GGA-PBEsol gives cesium hexafluoroiodate(V) (CsIF6) [R-3] (+2% (10-10) biaxial strain, out-of-plane dimension fixed) a lowest q = 0 optical phonon frequency ν_opt (minus sign if imaginary) of 22.34 cm^-1, an average high-frequency dielectric constant of 2.291 and a directionally averaged long-wavelength refractive index of 1.514.

r2SCAN+rVV10 predicts that Ce2Fe3Ni [R-3m] has a highest magnetic moment on any atom of 2.49 Bohr magnetons, a Js of 0.00 T and an unsigned degree of spin polarisation at EF of 0.00 %.

r²SCAN predicts that Ca2CuGe3 [P6/mmm] has an unscreened Drude ħω_p of 2.92 eV, an unscreened plasma energy (minimum over polarisation directions) of 2.53 eV, a lowest volume plasmon energy Ep of 14.04 eV, an αs (opaque sample) of 56 % and a hyperbolic spectral bandwidth Δ(ħω) of 0.00 eV.

HSE gives MnPtCoAl [F-43m] a C44 of 113.2 GPa, a maximum atom-resolved spin moment of 3.971 Bohr magnetons, a Poisson's ratio (Hill) of 0.276, a vL (polycrystal) of 5.026 km s⁻¹, a shear sound speed (polycrystalline) of 2.795 km s⁻¹ and a Debye temperature from elastic constants of 388.0 K.

r2SCAN+rVV10 predicts that C14H12Cl2N2 [P21/c] has a minimum carbon–hydrogen bond distance d_min of 1.08 Å, a shortest N–N bond length of 1.26 Å, a shortest C–C bond length of 1.38 Å, a minimum carbon–nitrogen bond distance d_min of 1.40 Å and a minimum carbon–chlorine bond distance d_min of 1.73 Å.

Measurements on SiO2 (amorphous, fused silica) find a band gap of 9.0 eV (298 K). PBE0 gives SiO2 [I-42d] a calculated Eg of 8.17 eV.

r²SCAN predicts that ScFe2RuC [P4/mmm] has an ε1 at 633 nm of 5.0 and an ε2 at 633 nm of 23.

r2SCAN+rVV10 with HSE06 band edges predicts that a K(110) [Im-3m] contact to InSe(0001) [P63/mmc] (remark: this method failed a lab check: a barrier's change between two metals on one substrate) has a Schottky barrier height for electrons of 0.0456 eV and a Schottky barrier height for holes of 1.08 eV.